Simulation summary

fcc Cu(111)/rhombohedral KLaTe2(0001) interface / r2SCAN+rVV10 / d_min (film–substrate): 3.10 Å / interfacial dipole: 2.12 eV
Nb6CoGa (space group No. 200) / DFT (r2SCAN) / shortest Nb–Nb distance: 2.50 Å / nearest-neighbour bond length d(Nb–Co): 2.85 Å / nearest-neighbour bond length d(Nb–Ga): 2.87 Å
Fe6CoAl (space group No. 123) / DFT (r2SCAN) / compression modulus: 174 GPa
K3Cm(AsO4)2 (space group P21/m) / DFT (r2SCAN) / hull distance: 0.0 meV per atom / E_coh: 4.66 eV/atom / mass density: 4.88 g/cm3 / total magnetization: 0.00 μB per formula unit / formation enthalpy with spin-orbit coupling: -2.167 eV/atom
FeCo7 (space group No. 123) / DFT (r2SCAN) / on-site magnetic moment m_Fe: 2.93 μB
Ba3HfZr2O9 (space group No. 164) / DFT (PBEsol) / CBM effective mass: 0.48 m0
SrLuCuSeS2 (space group No. 63) / hybrid DFT (HSE06) / calculated smallest direct band-gap energy E_g,dir: 2.28 eV / bandgap calculated with spin–orbit coupling (SOC): 2.11 eV
BaSrSnSe4 (space group Ama2) / r2SCAN and r2SCAN+rVV10 / highest frozen-ion linear electro-optic coefficient: 3.93 pm/V
Y2Cu2O2SeS (space group No. 99) / r2SCAN+SOC / valence-band spin splitting Δ_v: 0.00 meV / spin-splitting energy ΔE (CB): 0.00 meV
interface between amorphous P2O5 and Ge / dielectric-dependent PBE0 (remark: a learned potential made the glass; this method failed its lab check) / calculated electronic band gap of the insulating layer: 8.908 eV
InN (space group F-43m) / SCAN0 / calculated energy gap: 1.4 eV; vs lab value: band gap = 0.61 eV (zincblende, direct)
LiCeF4 (space group I41/a) / r2SCAN+U / 5d orbital population per Ce atom (occupied states): 0.9 / Ce 5d-band center vs. VBM (occupied states): -6.30 eV / 4f orbital population per Ce atom (occupied states): 1.2 / Ce 4f-band center vs. VBM (occupied states): -0.35 eV / 2p orbital population per F atom (occupied states): 5.6 / F 2p-band center vs. VBM (occupied states): -5.53 eV